Computed values

r²SCAN predicts that TiNiRhAu [Pmmm] (remark: metallic, and in good metals electrons carry most of the heat) has a bulk modulus divided by modulus of rigidity of 2.07, a longitudinal elastic wave velocity (v_l) of 5.39 km s⁻¹, a shear wave velocity of 2.92 km s⁻¹, an average sound speed v_avg of 3.26 km s⁻¹, a Debye temperature (Θ_D) of 403 K and a glass limit of κ_lat of 1.1 W m⁻¹ K⁻¹.
HSE06 + SOC gives InSbTe3 [R3m, No. 160] a S_undoped(300 K) with DOS scattering of 69 uV/K, a S_undoped(600 K) with DOS scattering of 76 uV/K and a S_undoped(900 K) with DOS scattering of 53 uV/K.
GGA-PBEsol predicts that InAlB2N4 [Pm] (-1.5% uniaxial strain along [001]) has an average volume per atom of 8.9 Å3/atom.
r²SCAN predicts that O2TeY2 [Fddd, No. 70] (calculated at 600 K) has a median free path ℓ of the phonons that carry heat of 9.0 nm, a median speed of heat-carrying phonons of 2.3 km s⁻¹ and a median phonon scattering time for heat-carrying modes of 4.3 ps.
r²SCAN gives NTi3Zn [P63/mmc, No. 194] an unscreened plasma energy of the conduction electrons of 2.63 eV, an unscreened plasma energy (minimum over polarisation directions) of 2.19 eV, a lowest bulk plasmon energy of 14.43 eV, a solar-weighted absorptance of an optically thick sample of 45 %, a luminous transmittance of a 10 nm thick film of 18 % and an energy width ΔE of the hyperbolic window of 0.00 eV.
r2SCAN+rVV10 shifted to the HSE06 gap gives I6RbSnTm [P312, No. 149] (remark: 4f levels left out) a photon energy at which the direct absorption coefficient reaches 1 μm⁻¹ of 3.58 eV, a calculated excess of the optical onset over the energy gap of 0.00 eV, a photon energy at which the direct absorption coefficient reaches 10 μm⁻¹ of 3.65 eV, an α at 589 nm (direct transitions only) of 0.00 per μm and a maximum theoretical PV efficiency for a 0.5-micrometer-thick absorber (direct absorption only) of 1.0 %.
r2SCAN+rVV10 predicts that AsBiCa4N [Cmcm, No. 63] has an As 4p electron count per atom (filled states) of 4.8, a normalized first moment of the occupied As 4p projected density of states about E_F of -0.95 eV, a N 2p electron count per atom (filled states) of 4.8 and a normalized first moment of the occupied N 2p projected density of states about E_F of -1.22 eV.
r²SCAN gives Al4As4SeZn [R3m, No. 160] an electronic dielectric constant of 7.87, an ionic contribution to the dielectric constant of 2.30, a n of 2.81, a Δn of 0.018, a R (below E_g) of 0.225 and an α_el of 38.0 Å³ per formula unit.